Simulation summary

crystal  space group  system  theory  result
monoclinic Sc2Hf3N6  C2/m, no. 12  no spin  r2SCAN+rVV10  density 9.47 g/cm³; cohesive energy 7.07 eV/atom; states at Fermi level 0.192 per eV per atom
hexagonal Au2Ta12N11  P6_3/mmc, no. 194  -  r²SCAN  density 15.63 g/cm³; energy above competing phases 46 meV/atom; states at Fermi level 0.07 per eV per atom